According to GGA-PBEsol, Hg4Mg3STe6 (No. 160) has a unit cell volume (hexagonal axes, Z = 3) of 1365 Å³.
According to r²SCAN, FePdPt2 (No. 123) (remark: not the ground state) has a unit cell volume (Z = 1) of 58.35 Å³.